r2SCAN gives Ta4W in R-3m, #166 (-4.5% strain along [11-20], no Poisson relaxation) a lowest optical phonon frequency at Γ (imaginary shown as negative) of 136.6 1/cm.
r²SCAN+rVV10 gives La6SbAs2S3 in C2/m, #12 a shortest La–S bond length of 2.95 angstrom, a shortest La–As bond length of 3.03 angstrom and a shortest La–Sb bond length of 3.14 angstrom.
r2SCAN gives YInS3 in R-3, #148 a shear modulus μ of 26.8 GPa, a modulus of elasticity in tension of 72.2 GPa, a Poisson coefficient of 0.35, a ρ of 4.18 g cm⁻³, an incompressibility K of 78.8 GPa and an elastic anisotropy (universal index) of 0.64.
r2SCAN predicts that Ti5Te4 in I4/m has a theoretical band gap of 0.00 eV.
r2SCAN gives Pd7As in Fm-3m, #225 a D(E_F) of 1.27 per eV per atom.
r2SCAN gives CsMgAs in P4/nmm, #129 a Frohlich parameter (hole) of 1.8 and an electron Fröhlich coupling constant of 1.2.
r²SCAN+rVV10 shifted to the HSE06 gap gives Sr9As4S15 in R3m a long-wavelength limit of the optical refractive index n_∞ of 2.31, an optical permittivity ε_opt of 5.33, an optical constant n at 589 nm of 2.45, a double refraction at long wavelengths of 0.058, a Δn(589 nm) of 0.040 and a V_d of 10.
r2SCAN predicts that La2RhSi2 in C2/m, #12 has a single-crystal elastic constant C11 of 91.7 GPa, a single-crystal elastic constant C12 of 61.6 GPa, a single-crystal elastic constant C13 of 43.0 GPa, a single-crystal elastic constant C22 of 149 GPa, a single-crystal elastic constant C23 of 42.5 GPa and a single-crystal elastic constant C33 of 149 GPa.
HSE06 predicts that Rb2Li2ZrO4 in C2/m, #12 has a theoretical smallest valence-to-conduction band separation at the same k-point of 5.28 eV and a theoretical band gap with SOC of 5.10 eV.
r2SCAN predicts that SrMn2As2 in I4/mmm, #139 has an averaged Sr self-IFC of 40 N/m, an averaged Mn self-IFC of 112 N/m and an averaged As self-IFC of 115 N/m.
r²SCAN+U shifted to the HSE06 gap gives langasite-type Ba3Co3(TeO6)(PO4)2 an ordinary refractive index at 589 nm of 1.80 and a real part of the refractive index for E ∥ c at 589 nm of 1.83.
r2SCAN gives VZnAl2 in P4/mmm a fractional change in magnetic moment per fractional change in volume of 2.64 and an incompressibility K of 108 GPa.